Au4ZnGa2 in R-3m | r2SCAN | bandwidth of hyperbolic dispersion 0.00 eV | average imaginary part of the interband relative permittivity (800–2500 nm) 42
Ho3Ir in Pnma | r2SCAN | bandwidth of hyperbolic dispersion 0.00 eV | average imaginary part of the interband relative permittivity (800–2500 nm) 36